Compound & Symmetry & System & Method & Remark & Result & measured \\
\hline
TiSnO$_{4}$ & I$\bar{4}$m2 & temperature: 300 & Boltzmann equation in the hybrid HSE06 & - & mean lattice thermal conductivity in HSE06 at 300 K 8.7 W/(m K); lattice thermal conductivity in its worst direction at 300 K by the Boltzmann equation in HSE06 5.32 W/(m K); ratio of the best direction's lattice thermal conductivity to the worst's at 300 K by the Boltzmann equation in HSE06 1.94; mean width of the phonons, as a share of their frequency, at 300 K by the Boltzmann equation in HSE06 3.45 %; share of the lattice thermal conductivity that is tunnelling between modes at 300 K by the Boltzmann equation in HSE06 5.27 % & - \\
rhombohedral Cr2S3 & R-3 & temperature: 300 & Boltzmann equation in the hybrid HSE06 & without scattering by spins & mean lattice thermal conductivity in HSE06 at 300 K 17.2 W/(m K); lattice thermal conductivity in its worst direction at 300 K by the Boltzmann equation in HSE06 13.48 W/(m K); ratio of the best direction's lattice thermal conductivity to the worst's at 300 K by the Boltzmann equation in HSE06 1.41 & Cr2S3 (phase not stated): thermal conductivity 2.43 W/(m K) \\
chalcopyrite AgFeSe$_{2}$ & I$\bar{4}$2d & temperature: 300 & Boltzmann equation in the hybrid HSE06 & without scattering by spins & mean lattice thermal conductivity in HSE06 at 300 K 1.22 W/(m K); lattice thermal conductivity in its worst direction at 300 K by the Boltzmann equation in HSE06 1.14 W/(m K); ratio of the best direction's lattice thermal conductivity to the worst's at 300 K by the Boltzmann equation in HSE06 1.09 & AgFeSe2 (phase not stated): thermal conductivity 0.03 W/(cm K) \\